Calculated properties

| crystal | symmetry | method | remark | result |
|---|---|---|---|---|
| F2 Hf1 N2 O6 | P-3m1, trigonal | r²SCAN+D3(BJ) | - | unit cell volume 128.7 Å³; number of atoms in the cell 11 |
| Ag1 Sb2 Ta1 Te6 | P1, triclinic | r²SCAN+rVV10 | - | unit cell volume (40 atoms) 1182 Å³; volume per atom 29.56 Å³ |
| Be3As2 | P42/nmc | r2SCAN | - | unit cell volume (10 atoms) 148.1 Å³ |
| HfTaNbC3 | P3m1 | r2SCAN | - | unit cell volume 69.48 Å³; number of formula units Z 1 |
| Ir2 Mg1 Sc3 | P4/mmm, tetragonal | AM05 | - | unit cell volume (6 atoms) 113.7 Å³; volume per atom 18.96 Å³ |
| body-centered cubic potassium | - | PET-OMat-S (machine-learned potential) | - | unit cell volume 145.7 Å³; number of atoms in the cell 2 |
| Co1 Cu2 O5 Si1 | C2/c, monoclinic | r²SCAN+U | - | unit cell volume 385.6 Å³; number of formula units Z 4 |
| Co1 Cu4 Sn1 | F-43m, cubic | PET-OMat-S (machine-learned potential) | not the ground state | unit cell volume (Z = 4) 325.2 Å³ |